According to PBEsol, BeLi<sub>2</sub>SiTe<sub>4</sub> (Fmm2, No. 42) has an energy relative to the I-4 ordering of 52.33 meV atom⁻¹.